compound & space group & case & theory & electronic permittivity, as AMSET was given it \\
\hline
Cu2CdSiTe2Se2 & C2 & temperature: 600, bands: hse06, carriers: electrons, doping: 19 & perturbation theory (r²SCAN) & 9.7 \\
Li2CdCl4 & P4_122 & temperature: 600, bands: hse06, carriers: electrons, doping: 19 & perturbation theory (r²SCAN) & 2.9 \\